Computed values

Q: What does r²SCAN give for Ni2AlO4 in Cmmm?
A: The total magnetic moment per formula unit is 0.00 μB.

Task: estimate the v2-sregTM result for Co6Pd2Sn3Sb in Pmm2 (remark: another spin order may be lower).
Answer: net magnetisation per formula unit 6.37 μB

Q: What does AM05 give for Y2Ti3MnAl4C2 in Fmmm (remark: not the ground state)?
A: The total magnetic moment per formula unit is 1.8 μB.

Q: What does r²SCAN give for Bi2W3O12 in Pca21?
A: The net moment per formula unit is 0.00 μB.